Task: estimate the r²SCAN result for orthorhombic LaMn2GeC in Cmcm, No. 63.
Answer: electric field gradient V_zz at La 10.5 ×10²¹ V/m², EFG asymmetry (La) 0.57, magnitude of the La quadrupole coupling constant 52.4 MHz, frequency of the uppermost La NQR line 10.8 MHz, electric field gradient V_zz at Mn -6.15 ×10²¹ V/m² and EFG asymmetry (Mn) 0.64

Task: estimate the r²SCAN result for AgCu2PSe4 in I-42m.
Answer: electric field gradient V_zz at Ag 8.41 ×10²¹ V/m², EFG asymmetry (Ag) 0.00, electric field gradient V_zz at Cu -0.49 ×10²¹ V/m², EFG asymmetry (Cu) 0.00, magnitude of the Cu quadrupole coupling constant 2.59 MHz and frequency of the uppermost Cu NQR line 1.30 MHz

Q: What does r²SCAN+rVV10 give for trigonal PbThI6 in P-31c, No. 163?
A: The electric field gradient V_zz at Pb is 0.81 ×10²¹ V/m², the EFG asymmetry (Pb) is 0.00, the electric field gradient V_zz at Th is 0.173 ×10²¹ V/m², the EFG asymmetry (Th) is 0.00, the magnitude of the Th quadrupole coupling constant is 13.0 MHz and the frequency of the uppermost Th NQR line is 3.90 MHz.

Q: What does r²SCAN give for orthorhombic ScCu in Cmcm, No. 63?
A: The electric field gradient V_zz at Sc is 0.83 ×10²¹ V/m², the EFG asymmetry (Sc) is 0.61, the magnitude of the Sc quadrupole coupling constant is 4.42 MHz, the frequency of the uppermost Sc NQR line is 0.910 MHz, the electric field gradient V_zz at Cu is 4.41 ×10²¹ V/m² and the EFG asymmetry (Cu) is 0.91.